First-principles data

r²SCAN run on In2TeO6 in P321 finished: mean Bader effective charge QB of In = 2.05 e, mean Bader effective charge QB of Te = 3.46 e, mean Bader effective charge QB of O = -1.26 e
HSE06 run on Al3RhS6 in R3 finished: theoretical band-gap energy = 2.53 eV
r²SCAN with HSE06 band edges run on GaN, Mg at an interstitial site, optimal growth conditions for forming the defect (remark: further charges may be stable) finished: ΔEf(q = +2) with the Fermi energy at the VBM = -0.24 eV, ΔEf(q = +1) with the Fermi energy at the VBM = 2.85 eV, ΔEf(q = 0) with the Fermi energy at the VBM = 6.02 eV
r²SCAN+U run on Cr2O7Sc2 in C2/m finished: EFG tensor eigenvalue Vzz for Sc = -2.35 ×10²¹ V/m², Sc quadrupolar asymmetry parameter ηQ = 0.77, modulus of the scandium nuclear quadrupole coupling e²Qq/h = 12.5 MHz, highest-frequency Sc NQR line = 2.51 MHz, EFG tensor eigenvalue Vzz for Cr = -6.30 ×10²¹ V/m², Cr quadrupolar asymmetry parameter ηQ = 0.06
r²SCAN run on BaCuO4 in P-1 finished: 5p orbital population per Ba atom (occupied states) = 5.9, centre of gravity of the occupied Ba 5p states with respect to the top of the valence band = -10.67 eV, 3d orbital population per Cu atom (occupied states) = 9.0, centre of gravity of the occupied Cu 3d states with respect to the top of the valence band = -3.10 eV, 2p orbital population per O atom (occupied states) = 4.6, centre of gravity of the occupied O 2p states with respect to the top of the valence band = -3.18 eV
PBEsol run on K2PbS4Zn2 in C2/m finished: me* = 0.49 m0
r²SCAN+rVV10 run on P-3m1 CaMg2Bi2(0001) on P63/mmc InSe(0001) finished: work of separation = 0.34 J/m^2, shortest interfacial contact distance = 2.98 Å
r²SCAN run on In12Mg17 in I-43m finished: In 5s projected DOS at the Fermi level (states/eV per In atom) = 0.11, In 5p projected DOS at the Fermi level (states/eV per In atom) = 0.37
r²SCAN run on Pd4Pt3 in C2/m finished: volume-normalized absorption cross section of a small nanosphere in water (400–700 nm) = 13 μm²/μm³, volume-normalized absorption cross section of a small nanosphere in water (700–1350 nm) = 2.3 μm²/μm³
r²SCAN run on As2BaO6 in P6_3/mcm, 300 K finished: cubic force at classical thermal amplitudes (% of harmonic) = 11, 100 × τ_4ph⁻¹/τ_total⁻¹ for heat-carrying modes = 3, coherence contribution to lattice thermal conductivity in percent = 2
r²SCAN+U run on O8Ti4V in P1 finished: spacing between the uppermost valence band and the next one of like spin = 0.01 eV
Stillinger-Weber (force field) run on Cd4S2Te3Zn in R3m finished: second-order elastic constant C44 = 23.23 GPa, isotropic Poisson ratio (VRH) = 0.286, longitudinal wave speed cL in a polycrystal = 3.852 km/s, shear sound speed (polycrystalline) = 2.107 km/s, Debye temperature ΘD from the average sound velocity = 227.8 K
r²SCAN+rVV10 run on BeCs2Te2 in Ibam finished: max. phonon frequency = 435 cm⁻¹, average phonon wavenumber = 130 cm⁻¹, Debye temperature ΘD based on the mean phonon frequency ⟨ω⟩ = 250 K, largest gap in the phonon spectrum = 185 cm⁻¹, zero-point energy correction = 24.2 meV per atom, constant-volume specific heat capacity at 298 K = 0.222 kJ/(kg K)
r²SCAN+rVV10 run on ClS2TlZr in P2_1/m finished: EFG tensor eigenvalue Vzz for Tl = -3.49 ×10²¹ V/m², Tl quadrupolar asymmetry parameter ηQ = 0.91, EFG tensor eigenvalue Vzz for Zr = 1.05 ×10²¹ V/m², Zr quadrupolar asymmetry parameter ηQ = 0.54, modulus of the zirconium nuclear quadrupole coupling e²Qq/h = 4.47 MHz, highest-frequency Zr NQR line = 1.27 MHz
r²SCAN+rVV10 run on amorphous Si3N4 (remark: a learned potential made the glass) finished: optical dielectric constant = 4.16, static dielectric constant κ = 8.64
r²SCAN run on NaLiS in P4/nmm finished: second-order elastic constant C11 = 82.7 GPa, second-order elastic constant C12 = 6.4 GPa, second-order elastic constant C13 = 24.4 GPa, second-order elastic constant C33 = 67.7 GPa, second-order elastic constant C44 = 26.3 GPa, second-order elastic constant C66 = 22.6 GPa
r²SCAN run on Ca6La6ScGa6Al6Hf6SbO48 in P1, (01-1) surface finished: surface formation energy = 1.34 J/m^2
vdW-DF3-opt1 run on Hf3NZr in Pm-3m finished: isotropic Poisson ratio (VRH) = 0.275, longitudinal wave speed cL in a polycrystal = 4.712 km/s, shear sound speed (polycrystalline) = 2.626 km/s, Debye temperature ΘD from the average sound velocity = 333.2 K
r²SCAN+rVV10 run on O6PdPtSe2 in P-1, [001] axis strained uniaxially by -2% finished: V/N = 15.0 Å³ per atom
r²SCAN run on BaHf6N9 in P-31m finished: bulk modulus = 118 GPa
PBEsol run on Ca2ZnAs2 in Cmc21 finished: V/N = 23.0 Å³ per atom
r²SCAN+rVV10 run on cubic BaF2 (110) covered by orthorhombic Nb3B4 (001) finished: shortest interfacial contact distance = 2.13 Å, interfacial dipole = 2.85 eV
r²SCAN run on C2NZr3 in C2/c (remark: metallic, and in good metals electrons carry most of the heat) finished: Pugh's ratio B/G = 1.31, longitudinal elastic wave velocity (vl) = 8.50 km/s, transverse speed of sound = 5.23 km/s, average sound velocity = 5.77 km/s, T_Debye = 735 K, glass limit of κ_lat = 1.9 W/(m·K)
r²SCAN+rVV10 run on BaEr2Te4 in Pnma (remark: 4f levels left out) finished: hull distance = 0.0 meV per atom, volumetric mass density = 6.75 g/cm³, formation energy per atom including spin-orbit coupling = -1.806 eV per atom